Calculated properties

According to r2SCAN+D4, GdB6 (space group Pm-3m) (remark: in its own antiferromagnetic order) has a total magnetic moment of 0.00 μB per formula unit.